Computed values

Task: estimate the r²SCAN+rVV10 result for amorphous Si87Ca13 oxynitride with 43% N (remark: a learned potential made the glass).
Answer: vibrational entropy at 300 K 1.54 k_B per atom and zero point energy E$_{ZP}$ 103 meV per atom

Task: estimate the r²SCAN+rVV10 result for amorphous Hf$_{0.74}$Mg$_{0.19}$Al$_{0.07}$O$_{1.775}$ (remark: a learned potential made the glass).
Answer: vibrational entropy at 300 K 2.33 k_B per atom and zero point energy E$_{ZP}$ 69.4 meV per atom